First-principles data

CaMn2Bi2 (P-3m1)
functional: r²SCAN+rVV10
minimum manganese–bismuth bond distance d_min: 2.79 Å
minimum calcium–bismuth bond distance d_min: 3.25 Å

Na₈Ga₂O₇ (P2₁/c, #14)
functional: DFT (r2SCAN)
conduction-band density-of-states effective mass: 0.39 m_0
effective density of states in the conduction band at 300 K: 6e+18 per cm³
E_CB2 − E_CB1: 1.40 eV
effective mass of holes: 18 m_0
valence-band density-of-states effective mass: 15 m_0
valence-band effective DOS at 300 K: 1.5e+21 per cm³

Mg2Cu3Ga2 (C2/m)
functional: DFT (r2SCAN)
main component Vzz of the EFG tensor at Mg: -0.53 ×10²¹ V/m²
asymmetry parameter η of the Mg EFG tensor: 0.69
magnitude of the Mg quadrupole coupling constant: 2.55 MHz
highest Mg NQR frequency: 0.711 MHz
main component Vzz of the EFG tensor at Ga: -5.49 ×10²¹ V/m²
asymmetry parameter η of the Ga EFG tensor: 0.84

Fe5Al3 (Cmmm)
functional: DFT (r2SCAN)
CIELAB lightness L*: 77
color coordinate a*: -4
colour coordinate b*: -1
C* (CIELAB color): 4

TiCoRhCu (F4̄3m, #216)
functional: DFT (r2SCAN)
net magnetization: 0.1 μB/atom

BSF (P2₁/m, #11)
functional: vdW-DF3-opt1
computed bandgap energy: 3.0 eV

FeV₂Se₄ (Cm, #8)
functional: r²SCAN+U and HSE06
band center of the strongest IR absorption: 227 cm⁻¹
integrated intensity of the strongest infrared absorption band: 586 km/mol
sum of infrared (IR) band intensities: 1926 km/mol
frequency of the highest polar LO mode: 284 cm⁻¹

YAl (Cmcm, #63)
functional: DFT (r2SCAN)
average QTAIM charge of Y: 1.51 e
average QTAIM charge of Al: -1.51 e

Y₈Ag₂In (C2/m, #12)
functional: DFT (r2SCAN)
11 component of the elastic stiffness tensor in Voigt notation: 85.0 GPa
12 component of the elastic stiffness tensor in Voigt notation: 28.9 GPa
13 component of the elastic stiffness tensor in Voigt notation: 40.0 GPa
22 component of the elastic stiffness tensor in Voigt notation: 91.0 GPa
23 component of the elastic stiffness tensor in Voigt notation: 38.6 GPa
33 component of the elastic stiffness tensor in Voigt notation: 80.4 GPa

Ca₅VO₆ (C2/m, #12)
functional: r²SCAN+U
hole effective mass mh* at 9° from the (100) normal: 8.0 m_0
m* of holes at 9° from the c-axis: 17 m_0
hole effective mass along [010]: 19 m_0

V₆Mo₅As (Immm, #71)
functional: DFT (r2SCAN)
computed bandgap energy: 0.0 eV

P-3m1 Ta2C(0001) on P63mc GaN(0001)B, fit 3
functional: r²SCAN+rVV10
shortest nearest-neighbour distance across the interface: 2.32 Å
dipole potential step across the interface: 0.391 eV

ordered InTe₀.₇₅Se₀.₂₅ (Pmn2₁, #31)
functional: r²SCAN+rVV10
computed direct band gap with SOC: 0.44 eV

ScV₂O₆ (P1̄, #2)
functional: r²SCAN+U
mean atomic volume: 11 Å³ per atom

Cs₂PbF₂Br₄ (I4/mmm, #139)
functional: PET-MAD-S 1.6 (machine-learned potential)
formation energy from the elements: -1.8 eV per atom

YMg₂Rh₃ (P3̄m1, #164)
functional: DFT (r2SCAN)
⟨V_Bader⟩(Y): 13.3 Å3
⟨V_Bader⟩(Mg): 5.5 Å3
⟨V_Bader⟩(Rh): 24.9 Å3

Ca₄MgNb₃N₈ (R3̄m, #166)
functional: DFT (r2SCAN)
formation energy from the elements: -1.3 eV per atom

MgSc₂SiO₆ (R3, #146)
functional: r²SCAN+D3(BJ)-ATM
conduction-band effective mass: 2.51 m_0

MgRuGa (Pmmm)
functional: DFT (r2SCAN)
bare Drude plasma energy: 5.18 eV
minimum unscreened plasma energy over polarizations: 4.03 eV
lowest bulk plasmon energy: 16.30 eV
plasmonic quality factor −ε1/ε2 at 633 nm: 0.44
solar absorptance αs (opaque): 44 %
daylight transmittance of a 10 nm film: 50 %

Rb₃PdH₅ (P4/mbm, #127)
functional: DFT (r2SCAN)
Rb c-axis RMS displacement at 298 K: 0.190 Å
√⟨u_⊥c²⟩ of Rb at 298 K: 0.191 Å
Pd c-axis RMS displacement at 298 K: 0.137 Å
√⟨u_⊥c²⟩ of Pd at 298 K: 0.148 Å
H c-axis RMS displacement at 298 K: 0.214 Å
√⟨u_⊥c²⟩ of H at 298 K: 0.251 Å

Cs₂KInH₆ (Fm3̄m, #225)
functional: r²SCAN + SOC
electronic band gap at the r2SCAN+SOC level: 2.51 eV

Sc₅NiGa₄ (P4/mmm, #123)
functional: DFT (r2SCAN)
Sc 3d PDOS at EF (states/eV/Sc atom): 0.54
Ni 3d PDOS at EF (states/eV/Ni atom): 0.48
Ga 4s PDOS at EF (states/eV/Ga atom): 0.029
Ga 4p PDOS at EF (states/eV/Ga atom): 0.16

TlBa2BiO6 (C2/m)
functional: DFT (r2SCAN)
E_hull: 0.0 meV/atom
atomisation energy per atom: 4.41 eV per atom
density: 8.20 g/cm^3
DFT+SOC formation energy: -1.804 eV per atom

Sn₃TeSe₈ (R3̄m, #166)
functional: r²SCAN+rVV10
n(Sn 5s) per atom summed over filled states: 1.3
occupied Sn 5s band centre relative to EF: -7.95 eV
n(Sn 5p) per atom summed over filled states: 2.1
n(Te 5s) per atom summed over filled states: 2.0
occupied Te 5s band centre relative to EF: -11.36 eV
n(Te 5p) per atom summed over filled states: 3.2

2H-MoSe₂ (P6₃/mmc, #194)
functional: LAK
compression modulus: 40 GPa
lab value: bulk modulus 45.7 GPa

K2CaSnO4 (P2/m)
functional: r²SCAN+D3(BJ)
computed bandgap energy: 2.8 eV

Ba₂Pd₅Au₁₂ (R3̄m, #166)
functional: DFT (r2SCAN)
main component Vzz of the EFG tensor at Ba: 5.00 ×10²¹ V/m²
asymmetry parameter η of the Ba EFG tensor: 0.00
magnitude of the Ba quadrupole coupling constant: 28.5 MHz
highest Ba NQR frequency: 14.3 MHz

Ti₂CuPd₅ (I4/mmm, #139)
functional: DFT (r2SCAN)
unit-cell edge length a: 5.547 Å
c lattice constant: 7.542 Å
density: 9.893 g/cm^3
mean nearest-neighbour distance: 2.721 Å
d_min(Pd–first shell): 2.721 Å
longest Pd–neighbour distance in the first coordination sphere: 2.774 Å

Bi₄As₂S₃ (P3̄m1, #164)
functional: hybrid DFT (HSE06)
computed bandgap energy: 0.9 eV

Ca₃Al₂As₄ (C2/c, #15), -2.4% biaxial strain in the (010) plane
functional: GLLB-SC
computed smallest direct gap: 2.105 eV

TiNiCuAl (F-43m)
functional: DFT (r2SCAN)
density of states within about 0.2 eV of the Fermi energy: 0.479 states/eV per atom
⟨vF⟩: 3.291 10⁵ m/s
Drude plasma energy ħω_p averaged over directions: 3.307 eV
direction-averaged resistivity scaling figure of merit (ρ0λ): 16.10 10⁻¹⁶ Ω m²

LuScO₃ (Pnma, #62)
functional: DFT (r2SCAN)
rate of change of the band gap with pressure: 8.2 meV/GPa
computed band-gap deformation potential dE_g/d ln V: -1.45 eV
computed dE_g^dir/d ln V: -1.63 eV
bulk modulus −V(∂P/∂V): 177 GPa